First-principles data

When a BiSb2Te4(0001) slab (R-3m) (terminated by Te over Sb) is calculated with r2SCAN+rVV10, the cleavage energy is 23.2 meV/Å² and the tensile surface stress averaged over directions is 0.5 N/m.